Simulation summary

Formula; Space group; Case; Theory; Theoretical energy band gap [eV]
PtNiTi2Ge2; Pm; -; DFT-HSE06; 0.8
γ-CaCl2·4H2O; -; -; DFT-HSE06; 6.9
Sn4Ti2SrBaO12; I4mm; ε_biax = +1% in the (001) plane; DFT-HSE06; 2.5
Hf2ZrS6; P-31m; -; rMS-RPBEl; 1.2